Computed values

r²SCAN run on Ca2RhPd in P4/mmm finished: lightness (L*) = 83, a* value = 2, b* value = 8, C* value in CIELAB color space = 8
r²SCAN run on Y2IrGe6 in Cmce finished: partial DOS of Y 4d states at EF per eV and Y atom = 0.36, partial DOS of Ir 5d states at EF per eV and Ir atom = 0.21, partial DOS of Ge 4s states at EF per eV and Ge atom = 0.015, partial DOS of Ge 4p states at EF per eV and Ge atom = 0.13
GGA-PBEsol run on CaNi2In2 in P-1 finished: atomic volume = 19.6 Å³/atom
r²SCAN run on Ba6La2Al4O15 in Cc finished: bulk modulus B = 94 GPa